Calculated properties

## tetragonal Na₄OI₂ (001)/cubic Si (110), fit 3
r2SCAN+rVV10 results
work of separation: 0.289 J/m²
shortest distance across: 3.07 Å
interface dipole: -0.834 eV

## MgTb [Pm-3m], Mn substituting for Mg, 6.25% Mn
PBEsol results
density of states within about 0.4 eV of the Fermi level: 3.803 states/eV per atom
spin polarisation near the Fermi level: -75.18 %
net spin moment of the cell: 100.8 μB
largest spin moment on one atom: 5.974 μB

## Sb in place of Si at the interface of WSi2(110) on Si(001), 1.12×10¹⁴ per cm²
r²SCAN results
remark: a nearly equal site gives another shift; an idealized interface; this method failed its lab check
electron barrier: 0.45 eV
hole barrier: 0.33 eV

## a-Sn–O (33.3 at.% Sn and 66.7 at.% O), P_O, averaged over sites, EF = E_VBM, chemical potentials from black P and the O₂ molecule
r²SCAN results
remark: the same calculation in HSE06 failed its lab check; a learned potential made the glass
formation energy (charge +1): 2.11 eV
formation energy (charge -1): 6.81 eV